Computed values

Crystal	Space group	Functional	Result
hcp technetium	-	GGA-PBE	unit cell volume (2 atoms) 28.88 Å³
Hg2Zn3S2Te3	R3m	r²SCAN	cell volume (hexagonal axes) 824.0 Å³; number of atoms in the cell 30; volume per atom 27.47 Å³
cubic Ta₃VC₄	No. 221	r²SCAN	unit-cell volume 86.08 Å³; number of atoms in the cell 8
half-Heusler LuNiBi	No. 216	PET-OMat-S (machine-learned potential)	cell volume (12 atoms) 262.0 Å³